[rev-vdW-DF2] CdGeIn2O5 in P3m1: unit cell volume = 122.2 Å³, number of atoms in the cell = 9, volume per atom = 13.58 Å³
[MS-B86bl] Mn5Co in P-62m, No. 189: unit cell volume (6 atoms) = 61.39 Å³